Simulation summary

Ag3PS4 (Pmn21), interstitial Co | r2SCAN, against HSE06's band edges | donor depth below Ec: 1.24 eV | acceptor transition level relative to the valence band maximum: 2.00 eV | deepest defect level measured from the nearest band edge: 1.01 eV
anti-bixbyite trizinc dinitride, hydrogen in an interstitial position (H_i) | a hydrogen-like model (on r2SCAN's band mass) (remark: a hydrogen-like estimate) | donor depth below Ec: 0.00 eV | deepest defect level measured from the nearest band edge: 0.00 eV
Al3BN4 (Pmn21), copper in an interstitial position (Cu_i) | r2SCAN, against HSE06's band edges | donor depth below Ec: 2.39 eV | acceptor transition level relative to the valence band maximum: 4.49 eV | deepest defect level measured from the nearest band edge: 2.39 eV
Li4Zn3S5 (I-4m2), sulfur-site phosphorus (P_S) | r2SCAN, against HSE06's band edges | donor depth below Ec: 2.92 eV | deepest defect level measured from the nearest band edge: 1.03 eV | acceptor transition level relative to the valence band maximum: 1.03 eV | classical capture barrier height in the configuration coordinate diagram: 3.02 eV
In6S7 (hexaindium heptasulfide) (P21/m), hydrogen in an interstitial position (H_i) | r2SCAN, against HSE06's band edges | donor depth below Ec: 0.12 eV | deepest defect level measured from the nearest band edge: 0.12 eV | formation energy of H_i⁺ at the VBM: 0.94 eV
CsAg5Se3 (P42/mnm), hydrogen in an interstitial position (H_i) | a hydrogen-like model (on r2SCAN's band mass) (remark: a hydrogen-like estimate) | donor depth below Ec: 0.00 eV | deepest defect level measured from the nearest band edge: 0.00 eV
Cu2ZnIn2S5 (Cm), indium-site chromium (Cr_In) | r2SCAN, against HSE06's band edges | donor depth below Ec: 0.95 eV | acceptor transition level relative to the valence band maximum: 0.78 eV | deepest defect level measured from the nearest band edge: 0.38 eV | peak emission energy Eem of the defect: 0.63 eV | classical capture barrier height in the configuration coordinate diagram: 0.66 eV
Cd2Ta2O7 (Fd-3m), interstitial Be | a hydrogen-like model (on r2SCAN's band mass) (remark: a hydrogen-like estimate) | donor depth below Ec: 0.00 eV | deepest defect level measured from the nearest band edge: 0.00 eV
Al6AsP5 (P31m), phosphorus-site silicon (Si_P) | r2SCAN+rVV10, against HSE06's band edges | donor depth below Ec: 2.36 eV | depth of the impurity acceptor level above the top of the valence band: 0.72 eV | deepest defect level measured from the nearest band edge: 0.72 eV
rhombohedral C60 polymer (carbon), substitutional iron atom (Fe_C) | r2SCAN+rVV10, against HSE06's band edges | donor depth below Ec: 0.68 eV | deepest defect level measured from the nearest band edge: 0.64 eV
M'-type lutetium orthotantalate, lutetium-site calcium (Ca_Lu) | r2SCAN, against HSE06's band edges | donor depth below Ec: 4.98 eV | acceptor transition level relative to the valence band maximum: 0.77 eV | deepest defect level measured from the nearest band edge: 0.77 eV
alpha-zinc orthosilicate, zinc-site copper (Cu_Zn) | r2SCAN, against HSE06's band edges | donor depth below Ec: 3.86 eV | acceptor transition level relative to the valence band maximum: 3.53 eV | deepest defect level measured from the nearest band edge: 1.30 eV | peak emission energy Eem of the defect: 2.47 eV | classical capture barrier height in the configuration coordinate diagram: 1.43 eV
Y3TaO7 (C2221), hydrogen in an interstitial position (H_i) | r2SCAN, against HSE06's band edges | donor depth below Ec: 1.93 eV | acceptor transition level relative to the valence band maximum: 3.21 eV | deepest defect level measured from the nearest band edge: 1.93 eV | defect formation energy of the +1 hydrogen interstitial at the valence band edge with respect to gaseous H2: -1.81 eV
Ag2HgGeSeS3 (Cm), Ni on Ag's site | r2SCAN, against HSE06's band edges | donor depth below Ec: 0.24 eV | deepest defect level measured from the nearest band edge: 0.24 eV | peak emission energy Eem of the defect: 0.61 eV | classical capture barrier height in the configuration coordinate diagram: 0.48 eV
CuGe12Si16P3 (P1), hydrogen in an interstitial position (H_i) | r2SCAN, against HSE06's band edges | donor depth below Ec: 0.27 eV | deepest defect level measured from the nearest band edge: 0.27 eV | acceptor transition level relative to the valence band maximum: 0.32 eV | formation energy of H_i⁺ at the VBM: 0.83 eV
BaAl4O7 (Pnma), fluorine in an interstitial position (F_i) | r2SCAN, against HSE06's band edges | donor depth below Ec: 4.60 eV | acceptor transition level relative to the valence band maximum: 1.43 eV | deepest defect level measured from the nearest band edge: 1.43 eV
Ag2Al2SeS3 (C2), aluminum-site chromium (Cr_Al) | r2SCAN, against HSE06's band edges | donor depth below Ec: 2.01 eV | acceptor transition level relative to the valence band maximum: 1.93 eV | deepest defect level measured from the nearest band edge: 0.98 eV
YNbO2(SeO3)2 (Cmce), niobium-site hafnium (Hf_Nb) | r2SCAN, against HSE06's band edges | donor depth below Ec: 3.03 eV | acceptor transition level relative to the valence band maximum: 0.88 eV | deepest defect level measured from the nearest band edge: 0.88 eV | peak emission energy Eem of the defect: 1.69 eV | classical capture barrier height in the configuration coordinate diagram: 0.57 eV
Ag2CdSnSe2S2 (C2), aluminum in an interstitial position (Al_i) | r2SCAN+rVV10, against HSE06's band edges | donor depth below Ec: 0.05 eV | acceptor transition level relative to the valence band maximum: 0.97 eV | deepest defect level measured from the nearest band edge: 0.47 eV
Y3BiO6 (R-3), V on Y's site | r2SCAN, against HSE06's band edges | donor depth below Ec: 2.01 eV | deepest-level depth for V: 1.83 eV | acceptor transition level relative to the valence band maximum: 2.59 eV
Be3Ge2SiAs6 (Fdd2), hydrogen in an interstitial position (H_i) | r2SCAN+rVV10, against HSE06's band edges | donor depth below Ec: 0.71 eV | acceptor transition level relative to the valence band maximum: 0.70 eV | deepest defect level measured from the nearest band edge: 0.70 eV | formation energy of H_i⁺ at the VBM: 1.46 eV
moissanite-6H (carborundum), silicon-site copper (Cu_Si) | r2SCAN, against HSE06's band edges | donor depth below Ec: 2.40 eV | deepest defect level measured from the nearest band edge: 1.40 eV
Zr3TiO8 (I-42m), titanium-site lead (Pb_Ti) | r2SCAN, against HSE06's band edges | donor depth below Ec: 4.32 eV | acceptor transition level relative to the valence band maximum: 3.40 eV | deepest defect level measured from the nearest band edge: 1.73 eV | peak emission energy Eem of the defect: 2.19 eV | classical capture barrier height in the configuration coordinate diagram: 1.23 eV
RhSnCl5 (P21/c), In on Sn's site | r2SCAN+rVV10, against HSE06's band edges (remark: relaxed again to a c axis 14% shorter than its try's) | donor depth below Ec: 1.44 eV | acceptor transition level relative to the valence band maximum: 1.78 eV | deepest defect level measured from the nearest band edge: 1.44 eV | peak emission energy Eem of the defect: 0.00 eV | classical capture barrier height in the configuration coordinate diagram: 0.00 eV